First-principles data

Within RPBE, ZrMoSi (Pnma) is found to have a RPBE ΔE_ads(*N) of -2.18 eV.